orthorhombic neodymium gallate was studied in a model fitted to full electron-phonon transport (PBEsol, on bands fitted to HSE06's), where its optimal orientation-averaged n-type S²σ from a model fitted to full e-ph matrix elements equals 3.6 μW/(cm K²). InGeO3 (space group C2/m) (carriers: electrons) was studied in a model fitted to full electron-phonon transport (PBEsol, on bands fitted to HSE06's), where its optimal orientation-averaged n-type S²σ from a model fitted to full e-ph matrix elements equals 6.6 μW/(cm K²).